With MACE-MPA-0 (machine-learned potential), we obtain for KNaTa2O6 [Fm-3m] a lowest optical phonon frequency at Γ (imaginary shown as negative) of -32.81 cm-1.
With DFT (PBEsol), we obtain for SnPbCl$_{4}$ [P$\bar{1}$] a lowest optical phonon frequency at Γ (imaginary shown as negative) of 38.66 cm-1, a relative permittivity ε$_{r}$ (electronic contribution, averaged over directions) of 4.656 and a n$_{avg}$ (long-wavelength limit, mean over directions) of 2.158.
Calculations on Cs$_{2}$SbOF$_{5}$ [I4mm] (at the lattice parameters of Cs$_{2}$BiOF$_{5}$) with DFT (PBEsol) yield a lowest optical phonon frequency at Γ (imaginary shown as negative) of 16.32 cm-1, a relative permittivity ε$_{r}$ (electronic contribution, averaged over directions) of 2.175, a n$_{avg}$ (long-wavelength limit, mean over directions) of 1.475 and a birefringence Δn (n$_{e}$ − n$_{o}$) of 0.012.
With rVV10, we obtain for In$_{2}$Al$_{2}$NP$_{3}$ [Pmm2] a lowest optical phonon frequency at Γ (imaginary shown as negative) of 66.49 cm-1.
Calculations on spinel MgV$_{2}$O$_{4}$ (+1% (001) biaxial strain) with MACE-MPA-0 (machine-learned potential) (remark: not the ground state) yield a lowest optical phonon frequency at Γ (imaginary shown as negative) of 24.26 cm-1.
Calculations on KCdAs [P4/nmm] with DFT (r2SCAN) yield a lowest optical phonon frequency at Γ (imaginary shown as negative) of 68.54 cm-1, a mean phonon thermal conductivity κ$_{ph}$ at a temperature of 300 K of 1.828 W/(m K), a lattice contribution to the thermal conductivity normal to the c axis at 300 K of 2.217 W/(m K), a lattice contribution to the c-axis thermal conductivity at 300 K of 1.051 W/(m K) and a directionally averaged lattice thermal conductivity at 300 K without isotope scattering of 1.839 W/(m K).
With DFT (r2SCAN), we obtain for Mn$_{3}$Si [Pm$\bar{3}$m] a lowest optical phonon frequency at Γ (imaginary shown as negative) of 255.2 cm-1.
Calculations on AuAlS$_{2}$ [I$\bar{4}$2d] with WC yield a lowest optical phonon frequency at Γ (imaginary shown as negative) of -25.51 cm-1.
Calculations on Li$_{2}$TiCl$_{6}$ [R$\bar{3}$] (at the lattice parameters of Li$_{2}$HfCl$_{6}$) with rVV10 yield a lowest optical phonon frequency at Γ (imaginary shown as negative) of 85.76 cm-1.
With DFT (r2SCAN), we obtain for Lu2SiO5 [I41/amd] a lowest optical phonon frequency at Γ (imaginary shown as negative) of 46.17 cm-1, a mean phonon thermal conductivity κ$_{ph}$ at a temperature of 300 K of 7.034 W/(m K), a lattice contribution to the thermal conductivity normal to the c axis at 300 K of 8.085 W/(m K) and a directionally averaged lattice thermal conductivity at 300 K without isotope scattering of 7.042 W/(m K). When Lu2SiO5 (monoclinic C, C2/c) is measured, the thermal conductivity is 5.3 W/(m K) (single crystal).
Calculations on PtPdPb$_{4}$ [P4/mmm] with DFT (r2SCAN) yield a lowest optical phonon frequency at Γ (imaginary shown as negative) of 36.84 cm-1.
With SevenNet-l3i5 (machine-learned potential), we obtain for Mg3PbH2 [Cmcm] (remark: doubtful: it relaxed to a cell whose proportions differ from the given one's by over 8%) a lowest optical phonon frequency at Γ (imaginary shown as negative) of 11.43 cm-1.